formula & symmetry & system & method & remark & E − E(FM start) [meV per Cr atom] \\
\hline
CrTe$_{2}$ & C2/m, no. 12 & spins up-up-down & WC & doubtful & 44.95 \\